Computed values

compound & space group & case & theory & surface electron affinity χ [eV] \\
\hline
As$_{3}$Ga$_{2}$In$_{3}$Sb$_{2}$ (1 0 0) & Imm2, orthorhombic & 4.3 Å thin film & SOGGA & 4.1 \\
Al$_{2}$Cu$_{3}$GaSe$_{6}$ (1 1 -2) & C2, monoclinic & outermost layer 3 Se, subsurface 3 Al, 3 Se and Ga$_{2}$Al, from the bulk band edges & hybrid DFT (HSE06) & 4.0 \\
(116) CuIn$_{2}$AsTe$_{2}$ surface & I$\bar{4}$m2, No. 119 & terminated by Te over CuIn$_{2}$As, from the bulk band edges & r²SCAN+rVV10 & 4.6 \\
GeNTe & C2/m & (023) surface, ending in N over N, N, half a plane of Te and N, from the bulk band edges & r²SCAN+rVV10 & 3.8 \\
BaSi$_{2}$O$_{4}$(OH)$_{2}$·2H$_{2}$O (0 1 0) & P2$_{1}$/c, monoclinic & outermost layer H (out of O$_{2}$H), subsurface H, OH, O, H, SiOH, 2 O (out of O$_{2}$H) and BaO, from the bulk band edges & hybrid DFT (HSE06) & 0.7 \\
Ca$_{2}$CuP$_{3}$Zn$_{2}$ (11-20) & P6$_{3}$/mmc, hexagonal & outermost layer Ca2CuP3Zn2, subsurface Ca2CuP3Zn2, from the bulk band edges & hybrid DFT (HSE06) & 2.9 \\
BiSe$_{4}$Tl$_{5}$ (0 1 0) & C2/m, monoclinic & 6.4 Å thin film & DFT-PBEsol & 4.1 \\
zirconium(IV) sulfide (1 0 0) & P2$_{1}$/m, monoclinic & 9.6 Å thin film & DFT (r2SCAN) & 4.9 \\